Q: What does LAK give for double perovskite Ba2CoWO6 (remark: other calculations of this phase find no net moment)?
A: The total spin moment is 3.0 μB per formula unit.

Q: What does r2SCAN+D4 give for WSeS (tungsten sulfide selenide) (Pnnm, #58)?
A: The net moment per formula unit is 0.00 μB.

Task: estimate the PBE+U result for Ni4Pb2O9F2 (C2/m, #12) (remark: another spin order may be lower).
Answer: net moment 2.18 μB/formula unit

Q: What does r2SCAN+U give for Zn2Ni11O13 (Immm)?
A: The magnetic moment is 0.00 μB per formula unit.

Task: estimate the r²SCAN result for the Y-Ag-Al compound Y3AgAl3 (C2/m, #12).
Answer: magnetic moment 0.58 μB/formula unit

Task: estimate the r²SCAN result for the Mn-Co-Ga compound Mn3Co4Ga (I4/mmm, #139).
Answer: magnetic moment 12.2 μB per formula unit

Q: What does r²SCAN give for strontium zinc phosphide (SrZn2P2) (Pnma, #62)?
A: The magnetic moment is 0.00 μB per formula unit.

Task: estimate the r²SCAN result for cobalt nickel platinum nitride (CoNi2PtN) (P4/mmm, #123).
Answer: total spin moment per formula unit 3.27 μB

Q: What does r2SCAN+rVV10 give for the Y-Ti-Bi compound Y3TiBi5 (P6_3/mcm, #193)?
A: The total magnetic moment is 0.00 μB/formula unit.

Task: estimate the r2SCAN+rVV10 result for Y5CuTe4 (I4/m).
Answer: total magnetic moment per formula unit 0.00 μB

Task: estimate the r²SCAN result for the Pd-Pt-Cu compound Pd2Pt3Cu (P-3m1, #164).
Answer: magnetic moment 1.07 μB per formula unit

Q: What does PBE give for the La-Rh-Zn compound LaRh2Zn2 (I4/mmm, #139)?
A: The net magnetic moment per formula unit is 0.00 μB.